Calculated properties

| Crystal | Space group | Case | Method | Highest direction-averaged hole power factor (PF), modeled by a fit to full matrix elements [μW/(cm K²)] |
|---|---|---|---|---|
| zincblende BeS | - | - | a model fitted to full electron-phonon transport (PBEsol, on bands fitted to HSE06's, with spin-orbit coupling) | 28 |
| YTlS2 | R-3m | carriers: both | a model fitted to full electron-phonon transport (PBEsol, on bands fitted to HSE06's) | 2.9 |